First-principles data

At the r²SCAN+rVV10 level, CaMn2Sb2 (space group P-3m1) shows a ratio of bulk modulus to shear modulus of 1.74, a longitudinal elastic wave velocity (vl) of 4.12 km/s, a transverse acoustic velocity of 2.35 km/s, a Debye-averaged speed of sound of 2.61 km/s, a ΘD of 263 K and a minimum lattice thermal conductivity of 0.56 W m-1 K-1. At the r²SCAN+rVV10 level, triclinic LiH4IO6·H2O (space group P-1) shows a ratio of bulk modulus to shear modulus of 2.00, a longitudinal elastic wave velocity (vl) of 4.37 km/s, a transverse acoustic velocity of 2.40 km/s, a Debye-averaged speed of sound of 2.67 km/s, a ΘD of 386 K and a minimum lattice thermal conductivity of 1.2 W m-1 K-1. According to r²SCAN, Sc5Pd4Au (space group P4/mmm) (remark: metallic, and in good metals electrons carry most of the heat) has a ratio of bulk modulus to shear modulus of 3.09, a longitudinal elastic wave velocity (vl) of 4.72 km/s, a transverse acoustic velocity of 2.24 km/s, a Debye-averaged speed of sound of 2.53 km/s, a ΘD of 286 K and a minimum lattice thermal conductivity of 0.74 W m-1 K-1. According to r²SCAN, tetragonal Ni8Au (space group I4/mmm) (remark: metallic, and in good metals electrons carry most of the heat) has a ratio of bulk modulus to shear modulus of 2.33, a longitudinal elastic wave velocity (vl) of 5.46 km/s, a transverse acoustic velocity of 2.85 km/s, a Debye-averaged speed of sound of 3.19 km/s, a ΘD of 423 K and a minimum lattice thermal conductivity of 1.2 W m-1 K-1. At the r²SCAN+rVV10 level, monoclinic Cu2HgGeTe2Se2 (space group C2) shows a ratio of bulk modulus to shear modulus of 2.61, a longitudinal elastic wave velocity (vl) of 3.69 km/s, a transverse acoustic velocity of 1.86 km/s, a Debye-averaged speed of sound of 2.09 km/s, a ΘD of 211 K and a minimum lattice thermal conductivity of 0.48 W m-1 K-1. According to r²SCAN, Y3ONS2 (space group C2/m) has a ratio of bulk modulus to shear modulus of 1.73, a longitudinal elastic wave velocity (vl) of 6.02 km/s, a transverse acoustic velocity of 3.44 km/s, a Debye-averaged speed of sound of 3.82 km/s, a ΘD of 423 K and a minimum lattice thermal conductivity of 0.99 W m-1 K-1. At the r²SCAN+U level, NiTi(PO4)2 (space group R3) shows a ratio of bulk modulus to shear modulus of 2.24, a longitudinal elastic wave velocity (vl) of 8.14 km/s, a transverse acoustic velocity of 4.30 km/s, a Debye-averaged speed of sound of 4.81 km/s, a ΘD of 627 K and a minimum lattice thermal conductivity of 1.8 W m-1 K-1. At the r²SCAN level, tetragonal VCr7 (space group I4/mmm) (remark: metallic, and in good metals electrons carry most of the heat) shows a ratio of bulk modulus to shear modulus of 1.14, a longitudinal elastic wave velocity (vl) of 6.16 km/s, a transverse acoustic velocity of 3.92 km/s, a Debye-averaged speed of sound of 4.31 km/s, a ΘD of 546 K and a minimum lattice thermal conductivity of 1.4 W m-1 K-1. According to r²SCAN+rVV10, tetragonal Cs2PaSeI5 (space group I4mm) has a ratio of bulk modulus to shear modulus of 2.05, a longitudinal elastic wave velocity (vl) of 2.11 km/s, a transverse acoustic velocity of 1.15 km/s, a Debye-averaged speed of sound of 1.28 km/s, a ΘD of 108 K and a minimum lattice thermal conductivity of 0.20 W m-1 K-1. At the r²SCAN level, tetragonal La2CuGa7 (space group P4mm) (remark: metallic, and in good metals electrons carry most of the heat) shows a ratio of bulk modulus to shear modulus of 1.89, a longitudinal elastic wave velocity (vl) of 4.41 km/s, a transverse acoustic velocity of 2.46 km/s, a Debye-averaged speed of sound of 2.73 km/s, a ΘD of 301 K and a minimum lattice thermal conductivity of 0.71 W m-1 K-1. At the r²SCAN+U+rVV10 level, rhombohedral FeC4O4·2H2O (space group R-3) shows a ratio of bulk modulus to shear modulus of 3.41, a longitudinal elastic wave velocity (vl) of 5.34 km/s, a transverse acoustic velocity of 2.45 km/s, a Debye-averaged speed of sound of 2.76 km/s, a ΘD of 358 K and a minimum lattice thermal conductivity of 1.1 W m-1 K-1. At the r²SCAN level, triclinic Hf3Ni7 (space group P-1) (remark: metallic, and in good metals electrons carry most of the heat) shows a ratio of bulk modulus to shear modulus of 3.38, a longitudinal elastic wave velocity (vl) of 4.73 km/s, a transverse acoustic velocity of 2.18 km/s, a Debye-averaged speed of sound of 2.45 km/s, a ΘD of 308 K and a minimum lattice thermal conductivity of 0.90 W m-1 K-1. At the r²SCAN level, cubic TiWCo4 (space group F-43m) (remark: metallic, and in good metals electrons carry most of the heat) shows a ratio of bulk modulus to shear modulus of 2.29, a longitudinal elastic wave velocity (vl) of 5.81 km/s, a transverse acoustic velocity of 3.05 km/s, a Debye-averaged speed of sound of 3.41 km/s, a ΘD of 440 K and a minimum lattice thermal conductivity of 1.2 W m-1 K-1. At the r²SCAN level, orthorhombic SrCaGaGe (space group Amm2) (remark: metallic, and in good metals electrons carry most of the heat) shows a ratio of bulk modulus to shear modulus of 1.29, a longitudinal elastic wave velocity (vl) of 4.57 km/s, a transverse acoustic velocity of 2.82 km/s, a Debye-averaged speed of sound of 3.11 km/s, a ΘD of 306 K and a minimum lattice thermal conductivity of 0.62 W m-1 K-1. At the r²SCAN level, hexagonal LaNiPt4 (space group P6/mmm) (remark: metallic, and in good metals electrons carry most of the heat) shows a ratio of bulk modulus to shear modulus of 2.42, a longitudinal elastic wave velocity (vl) of 4.33 km/s, a transverse acoustic velocity of 2.24 km/s, a Debye-averaged speed of sound of 2.51 km/s, a ΘD of 286 K and a minimum lattice thermal conductivity of 0.72 W m-1 K-1. At the r²SCAN level, monoclinic NiCr2S4 (space group C2/m) shows a ratio of bulk modulus to shear modulus of 1.49, a longitudinal elastic wave velocity (vl) of 6.00 km/s, a transverse acoustic velocity of 3.57 km/s, a Debye-averaged speed of sound of 3.95 km/s, a ΘD of 466 K and a minimum lattice thermal conductivity of 1.1 W m-1 K-1.